{"compound": "AgSbSeS", "space_group": "R3m", "method": "r²SCAN+rVV10", "unit cell volume (hexagonal axes) [Å³]": 317.4, "number of formula units Z": 3}
{"compound": "MgRu2B2", "space_group": "P4/mbm", "method": "LDA", "unit cell volume (10 atoms) [Å³]": 103.4}
{"compound": "VNO", "space_group": "P2_1/c", "method": "PET-OMAD-S (machine-learned potential)", "cell volume V (Z = 4) [Å³]": 105.2}
{"compound": "GeSb2Se4", "space_group": "R3m", "method": "r²SCAN+rVV10", "cell volume V (hexagonal axes) [Å³]": 544.5, "number of formula units Z": 3, "volume per atom [Å³]": 25.93}
{"compound": "Cu2GaCrO4", "space_group": "P-3m1", "method": "r²SCAN+rVV10", "unit cell volume (Z = 1) [Å³]": 86.00}
{"compound": "AlB6As7", "space_group": "R3", "method": "HSE06", "unit cell volume (hexagonal axes, 42 atoms) [Å³]": 619.5}
{"compound": "Hf2Nb7", "space_group": "C2/m", "method": "r²SCAN+D3(BJ)", "unit cell volume [Å³]": 333.5, "number of atoms in the cell": 18}
{"compound": "HfGaZn", "space_group": "Imma", "method": "r²SCAN+SOC", "unit cell volume [Å³]": 194.7, "number of atoms in the cell": 12}
{"compound": "W2TiCuAl8", "space_group": "P312", "method": "LDA", "cell volume (Z = 1) [Å³]": 176.6}
{"compound": "rosiaite (lead metaantimonate)", "method": "r²SCAN", "volume of the conventional unit cell (Z = 1) [Å³]": 132.5}
{"compound": "VWO5", "space_group": "I4mm", "method": "MACE-MPA-0 (machine-learned potential)", "unit cell volume (Z = 2) [Å³]": 244.5}
{"compound": "InSiS3", "space_group": "P-31m", "method": "r²SCAN+rVV10", "cell volume V [Å³]": 218.5, "number of atoms in the cell": 10, "volume per atom [Å³]": 21.85}
{"compound": "MgHgSe2", "space_group": "Pmn21", "method": "SevenNet-l3i5 (machine-learned potential)", "unit cell volume [Å³]": 213.8, "number of formula units Z": 2, "volume per atom [Å³]": 26.72}
{"compound": "Hf4C2SbAs", "space_group": "P-6m2", "method": "r²SCAN", "cell volume (Z = 1) [Å³]": 132.5}
{"compound": "TaPt2Si3", "space_group": "Pmc21", "method": "r²SCAN", "cell volume V (12 atoms) [Å³]": 183.0}
{"compound": "TiAsSe4", "space_group": "P2/m", "method": "r²SCAN+D3(BJ)", "unit cell volume [Å³]": 136.4, "number of atoms in the cell": 6}